Calculated properties

Within Boltzmann equation in r2SCAN+U, NdCr3(BO3)4 (No. 155) (remark: without scattering by spins) is found to have a ratio of the best direction's lattice thermal conductivity to the worst's at 300 K by the Boltzmann equation in r2SCAN+U of 1.01, a lattice thermal conductivity in r2SCAN+U at 300 K in the worst direction of 8.00 W/(m K) and a mean lattice thermal conductivity at 300 K by the Boltzmann equation in r2SCAN+U of 8.04 W/(m K).